DFT results

* Hf1 O4 Zr1 in #125: LAK (remark: doubtful: it includes the strain energy of another functional's geometry) energy of mixing from ZrO2 and HfO2 in the P4/nbm structure 5.629 meV/atom